Calculated properties

Q: What does DFT (r2SCAN) give for Ag$_{2}$SiSnSr (I4mm, No. 107)?
A: The energy above hull is 26 meV/atom, the cohesive energy is 3.42 eV/atom, the states at Fermi level is 0.30 per eV per atom, the unenhanced Sommerfeld coefficient is 3.50 mJ/(mol K²), the density is 6.56 g/cm³ and the formation energy with spin-orbit coupling is -0.325 eV/atom.

Q: What does DFT (r2SCAN) give for BaAlSi5O2N7 (P1)?
A: The isochoric heat capacity (50 K) is 30 J/(mol K), the isochoric heat capacity (100 K) is 75 J/(mol K), the isochoric heat capacity (200 K) is 165 J/(mol K), the isochoric heat capacity (298 K) is 234 J/(mol K), the isochoric heat capacity (600 K) is 336 J/(mol K) and the isochoric heat capacity (1000 K) is 373 J/(mol K).